Computed values

compound & case & theory & remark & result \\
\hline
amorphous Al2SiO5 & interstitial Cu, mean over sites & HSE06 hybrid DFT & this method missed its lab check; a learned potential made the glass; HSE06 spreads holes too much in silica; only 1 of 6 sites gave a value & ε_vert(+1→0) − E_VBM 5.99 eV; E_C − E_t, vertical transition +1 → 0 -0.09 eV \\
O₆₆.₆₇Ti₃₃.₃₃ glass & lanthanum replacing titanium, arithmetic mean over sites & HSE06 hybrid DFT & this method missed its lab check; a learned potential made the glass & ε_vert(0→-1) − E_VBM 2.79 eV; E_C − E_t, vertical transition 0 → -1 1.46 eV \\
O₆₆.₆₇Si₃₃.₃₃ glass & calcium replacing silicon, arithmetic mean over sites & HSE06 hybrid DFT & this method missed its lab check; a learned potential made the glass; HSE06 spreads holes too much in silica; only 2 of 6 sites gave a value & ε_vert(0→-1) − E_VBM 7.66 eV; E_C − E_t, vertical transition 0 → -1 -0.19 eV \\
amorphous Si3N4 & interstitial N, mean over sites & HSE06 hybrid DFT & this method missed its lab check in oxides; a learned potential made the glass & ε_vert(+1→0) − E_VBM 2.62 eV; E_C − E_t, vertical transition +1 → 0 1.68 eV; ε_vert(0→-1) − E_VBM 2.84 eV; E_C − E_t, vertical transition 0 → -1 1.37 eV; ε_vert(-2→-3) − E_VBM 3.23 eV; E_C − E_t, vertical transition -2 → -3 0.92 eV \\
amorphous Y2O3 & electrons trapped by the film itself, mean over sites & HSE06 hybrid DFT & this method missed its lab check; a learned potential made the glass; often inside a band & ε_vert(-1→-2) − E_VBM 5.74 eV; E_C − E_t, vertical transition -1 → -2 -0.57 eV \\
Hf₁₆.₆₇O₆₆.₆₇Si₁₆.₆₇ glass & carbon interstitial, arithmetic mean over sites & HSE06 hybrid DFT & this method missed its lab check; a learned potential made the glass; only 3 of 6 sites gave a value & ε_vert(+2→+1) − E_VBM 5.05 eV; E_C − E_t, vertical transition +2 → +1 0.92 eV \\
La₁₈.₁₈O₆₃.₆₄Si₁₈.₁₈ glass & aluminum replacing lanthanum, arithmetic mean over sites & HSE06 hybrid DFT & this method missed its lab check; a learned potential made the glass; only 1 of 6 sites gave a value & ε_vert(0→+1) − E_VBM -0.45 eV; E_C − E_t, vertical transition 0 → +1 6.16 eV \\
O₆₆.₆₇Zr₃₃.₃₃ glass & arsenic replacing zirconium, arithmetic mean over sites & HSE06 hybrid DFT & this method missed its lab check; a learned potential made the glass; only 1 of 6 sites gave a value & ε_vert(+1→0) − E_VBM 5.00 eV; E_C − E_t, vertical transition +1 → 0 0.26 eV \\